We ran r²SCAN on W3Ta4Ti (Pmmm, no. 47) and found that its volume of the unit cell is 135.4 Å³ and its number of formula units Z is 1.
We ran r²SCAN on MgHgSe2 (Pmc21, no. 26) and found that its volume of the unit cell (8 atoms) is 222.9 Å³.
When TaCoZn3N4 (P-1, no. 2) is calculated with r²SCAN, the volume of the unit cell (72 atoms) is 866.2 Å³.
When FeNa2O4 (Cmcm, no. 63) is calculated with r2SCANh, the volume of the unit cell is 371.8 Å³ and the number of formula units Z is 4.
When SrO (P63/mmc, no. 194) is calculated with rigid-ion Morse (force field), the volume of the unit cell is 68.66 Å³ and the number of formula units Z is 2.
We ran rMS-RPBEl on NbAu2 (P6/mmm) and found that its volume of the unit cell is 50.84 Å³ and its number of atoms in the cell is 3.
We ran PET-OMAD-S (machine-learned potential) on ZnYMg (P-62m, no. 189) and found that its volume of the unit cell (Z = 3) is 197.4 Å³.
When Rb2SrTe2O6 (P-3, no. 147) is calculated with r²SCAN, the volume of the unit cell is 240.4 Å³, the number of atoms in the cell is 11 and the volume per atom is 21.85 Å³.
When TiHfN (P4/nmm, no. 129) is calculated with r2SCAN+rVV10, the volume of the unit cell is 81.27 Å³, the number of formula units Z is 2 and the volume per atom is 13.54 Å³.
When Al2CuIr (Cmme, no. 67) is calculated with PBEsol, the volume of the unit cell (Z = 4) is 211.8 Å³.
We ran optB88-vdW on InB3N4 (Amm2, no. 38) and found that its volume of the unit cell (16 atoms) is 159.2 Å³ and its volume per atom is 9.949 Å³.
We ran MACE-MPA-0 (machine-learned potential) on Co7Hf4Ge6 (Im-3m, no. 229) and found that its volume of the unit cell (34 atoms) is 481.2 Å³.